TaRu2Co (No. 25) was studied in HSE06, where its unit cell volume (Z = 2) equals 107.6 Å³. Ga3Al2Sb5 (C2) was studied in r²SCAN, where its unit cell volume equals 583.2 Å³, its number of formula units Z equals 2 and its volume per atom equals 29.16 Å³. Within PET-OMat-S (machine-learned potential), MnFe3 (No. 221) is found to have a unit cell volume of 44.24 Å³ and a number of atoms in the cell of 4. Al3Se2S2 (C2/m) was studied in SG4, where its unit cell volume equals 257.9 Å³ and its number of atoms in the cell equals 14. Within PBE, GeHfO4 (Cmmm) is found to have a unit cell volume of 136.4 Å³, a number of formula units Z of 2 and a volume per atom of 11.37 Å³. Within PET-OMAD-S (machine-learned potential), Sc4SbP3 (Pm-3m) is found to have a unit cell volume (8 atoms) of 158.3 Å³. Sc3Ni2Zn (No. 123) was studied in PBEsol, where its unit cell volume (Z = 1) equals 96.76 Å³ and its volume per atom equals 16.13 Å³. PtZn (No. 59) was studied in HISS, where its unit cell volume equals 57.99 Å³ and its number of atoms in the cell equals 4. Within PBEsol, InI (Fm-3m) is found to have a unit cell volume (8 atoms) of 314.9 Å³. Ba2Ir2AgRhB4 (No. 21) was studied in PET-OMat-S (machine-learned potential), where its unit cell volume equals 363.8 Å³ and its number of formula units Z equals 2. TiMnIrSn (F-43m) was studied in MACE-MPA-0 (machine-learned potential), where its unit cell volume (16 atoms) equals 249.7 Å³ and its volume per atom equals 15.61 Å³. Within PBEsol, Ag5Au (No. 47) is found to have a unit cell volume (Z = 1) of 100.1 Å³. CoPt2Ni (No. 47) was studied in optB88-vdW, where its unit cell volume equals 53.85 Å³ and its number of atoms in the cell equals 4. Ge4S2SeTe (Pm) was studied in rev-vdW-DF2, where its unit cell volume (16 atoms) equals 374.3 Å³ and its volume per atom equals 23.39 Å³. Cd5SnS5Te (P3m1) was studied in BEEF-vdW, where its unit cell volume equals 283.7 Å³ and its number of formula units Z equals 1. BaSrCaLaTe4 (P2/m) was studied in HISS, where its unit cell volume equals 290.5 Å³ and its number of formula units Z equals 1. Y2As (No. 129) was studied in PBEsol, where its unit cell volume (6 atoms) equals 143.1 Å³ and its volume per atom equals 23.85 Å³. LaPt2Al3 (No. 191) was studied in PET-OMAD-S (machine-learned potential), where its unit cell volume (Z = 1) equals 109.8 Å³. Within r²SCAN, In2GaO4(OH) (No. 31) is found to have a unit cell volume of 203.4 Å³, a number of formula units Z of 2 and a volume per atom of 11.30 Å³. Within r2SCAN+rVV10, RbCuThTe3 (No. 63) is found to have a unit cell volume of 817.0 Å³ and a number of atoms in the cell of 24. NbPd (No. 10) was studied in PBEsol, where its unit cell volume equals 94.37 Å³, its number of atoms in the cell equals 6 and its volume per atom equals 15.73 Å³. Sc2TiO5 (No. 63) was studied in MACE-MPA-0 (machine-learned potential), where its unit cell volume equals 411.4 Å³ and its number of atoms in the cell equals 32. CuRhAs (No. 189) was studied in r²SCAN, where its unit cell volume (Z = 3) equals 128.9 Å³. Within r²SCAN, Cs2ZrSCl4 (No. 99) is found to have a unit cell volume (Z = 1) of 281.4 Å³.